{"compound": "LaPd9In2", "space_group": "P4/mmm, no. 123", "method": "r²SCAN", "volume of the unit cell (Z = 1) [Å³]": 202.4}
{"compound": "Al7P2As2Sb3", "space_group": "R3m, no. 160", "method": "MACE-MPA-0 (machine-learned potential)", "volume of the unit cell (hexagonal axes) [Å³]": 1049, "number of atoms in the cell": 42}
{"compound": "BaAuIn", "space_group": "P-62m, no. 189", "method": "r²SCAN", "volume of the unit cell [Å³]": 264.2, "number of atoms in the cell": 9}
{"compound": "Ag3InSe2I2", "space_group": "P-4m2, no. 115", "method": "r2SCAN+rVV10", "volume of the unit cell (Z = 1) [Å³]": 245.8, "volume per atom [Å³]": 30.73}
{"compound": "Rh2AuAl", "space_group": "P4/mmm, no. 123", "method": "WC", "volume of the unit cell [Å³]": 58.49, "number of formula units Z": 1}
{"compound": "CrWO2Cl4", "space_group": "C2/m", "method": "r2SCAN+U+rVV10", "volume of the unit cell (Z = 2) [Å³]": 304.5}
{"compound": "InGaB2N4", "space_group": "P-42m, no. 111", "method": "SevenNet-l3i5+D3(BJ) (machine-learned potential)", "volume of the unit cell [Å³]": 73.60, "number of formula units Z": 1}
{"compound": "La2SnAs", "space_group": "Cmcm, no. 63", "method": "r²SCAN", "volume of the unit cell (16 atoms) [Å³]": 499.8}